DFT results

We ran r2SCAN+rVV10 on Bi4SnSr2 in P-4m2, No. 115 and found that its E_form is -0.5 eV atom⁻¹. When Gd(OH)2Cl in P21/m is calculated with r²SCAN, the C44 is 39.6 GPa, the C55 is 10.9 GPa, the C66 is 51.3 GPa, the C15 is -11.6 GPa, the C25 is 7.0 GPa and the C35 is -9.0 GPa. We ran r2SCAN with HSE06 band edges on Nb vacancy in CuNb3O8 in P21/c (site 4e at 0.25 0.75 0.42) (remark: further charges may be stable) and found that its E_ZPL (hole capture, initial charge -5) is 1.09 eV, its structural relaxation energy after a defect of charge -5 captures a hole is 0.20 eV, its mean phonon energy ħω for hole capture at q = -5 is 46 meV, its S (Huang–Rhys, lower bound) for h⁺ capture at q = -5 is 4.3, its classical barrier for nonradiative hole capture in charge state -5 is 0.99 eV and its PL peak position for radiative hole capture by the -5 charge state is 0.89 eV. When the GaPPt5 (001) surface in P4/mmm, No. 123 (a half-occupied layer of P termination above 2 Pt) is calculated with r²SCAN, the shift of the outer P atoms toward the vacuum, relative to the slab midplane is -0.31 Å. When CoSn8 in P-62m, No. 189 is calculated with r²SCAN, the DOS at the Fermi level (SOC included) is 0.54 per eV per atom. We ran r²SCAN on Ag3InLa3 in C2/m, No. 12 and found that its volume magnetization μ0M is 0.039 T and its spin polarisation P(EF) is 5 %. When Fe5O8 in C2/m, No. 12 is calculated with r2SCAN+U, the net magnetization is 0.3 μB per atom. We ran r²SCAN on Fe5Mn4 in I4/mmm, No. 139 and found that its net magnetization is 0.3 μB per atom. We ran r2SCAN+rVV10 on C3H4F3NO in P2_1/c, No. 14 and found that its EFG Vzz (O) is -13.7 ×10²¹ V/m², its η of the EFG at O is 0.37, its size of the O NMR quadrupolar coupling CQ is 8.49 MHz, its maximum oxygen nuclear quadrupole resonance (NQR) frequency is 2.48 MHz, its EFG Vzz (N) is -6.87 ×10²¹ V/m² and its η of the EFG at N is 0.58. We ran r²SCAN on HfRhTi in P4/mmm, No. 123 and found that its interband part of Im ε(ω) at a photon energy of 0.5 eV is 80, its interband part of Im ε(ω) at a photon energy of 0.75 eV is 52, its interband part of Im ε(ω) at a photon energy of 1 eV is 33, its interband part of Im ε(ω) at a photon energy of 1.25 eV is 28, its interband part of Im ε(ω) at a photon energy of 1.5 eV is 28 and its interband part of Im ε(ω) at a photon energy of 2 eV is 29. We ran r²SCAN on the (201) surface of LiSrCu in C2/m and found that its vacuum work function is 2.6 eV. We ran HSE06+SOC on hole carriers in HfPd4Sb4Zr2 in I-42m, No. 121 and found that its Seebeck coefficient α for a doping density of 1e+18/cm³ at 300 K is 502 uV/K, its Seebeck coefficient α for a doping density of 1e+19/cm³ at 300 K is 313 uV/K, its Seebeck coefficient α for a doping density of 1e+20/cm³ at 300 K is 172 uV/K and its Seebeck coefficient α for a doping density of 1e+21/cm³ at 300 K is 65 uV/K. When CaRu2SiC in Cmcm is calculated with r²SCAN, the nearest-neighbour bond length d(Ru–C) is 1.84 Å, the nearest-neighbour bond length d(Ru–Si) is 2.47 Å and the nearest-neighbour bond length d(Ca–C) is 2.67 Å. We ran GAM on HfSb4Y4Zr3 in C2/m, No. 12 and found that its E_form is -0.6 eV atom⁻¹. When HgZnSe2 in Pna21 is calculated with r2SCAN+rVV10, the energy offset between the first and second valence bands is 0.00 eV. When Ta2Zn in Fmmm, No. 69 (-1% uniaxial strain along [010]) is calculated with r²SCAN, the 589 nm reflectivity is 52.10 %, the refractive index at 589 nm is 2.924, the Im(ñ) at 589 nm is 3.003, the refractive index at 193 nm is 1.515 and the Im(ñ) at 193 nm is 2.329. When the Al2O3(11−20) (corundum type)–CuAu(101) interface is calculated with r2SCAN+rVV10 (remark: this method failed a lab check: a work of adhesion's change between two substrates), the interface separation energy is 1.33 J/m2, the work of adhesion Wad (at most 2γ_metal) is 1.33 J/m2 and the Young–Dupré contact angle is 93 °. We ran r²SCAN on Ba7In3O2 in Cmmm and found that its C11 is 53.5 GPa, its C12 is 22.5 GPa, its C13 is 26.2 GPa, its C22 is 51.6 GPa, its C23 is 20.4 GPa and its C33 is 53.1 GPa. When Si substituting for Li (site 3 of 3) in Li7TaO6 in R3 (3.57% Si) is calculated with DD-r2SCANH (remark: doubtful: differences from other cells or methods may come from unequal k-meshes, smearings or other settings), the largest local magnetic moment (spin contribution) is 0.405 Bohr magnetons. When AtK4O6 in R-3c, No. 167 is calculated with r²SCAN, the Fermi-level density of states is 0.55 per eV per atom. We ran vdW-DF3-opt2 on Ag2AlBa in R-3m, No. 166 and found that its D(E) averaged from about 0.2 eV below to about 0.2 eV above EF is 0.583 states/eV per atom and its avg. Fermi velocity vF is 5.582 10⁵ m/s. When Ca5LaPt6 in Cmmm, No. 65 is calculated with r²SCAN, the C_abs/V of a small sphere in water (400–700 nm) is 25 μm²/μm³ and the C_abs/V of a small sphere in water (700–1350 nm) is 4.1 μm²/μm³. We ran r2SCAN+rVV10 with HSE06 band edges on rhombohedral AlF3(0001)/rhombohedral Ga2O3(0001), lattice match 3 and found that its valence band lineup (AlF3 measured from Ga2O3) is -3.31 eV and its conduction band lineup (AlF3 measured from Ga2O3) is 2.80 eV. We ran r²SCAN on CoN in F-43m and found that its d ln M/d ln V is 4.47 and its bulk modulus (K) is 197 GPa.